- monoclinic CSi6Sn3 in Cm, no. 8: HSE06 harmonic average of the effective mass of holes over crystal directions 0.186 m_e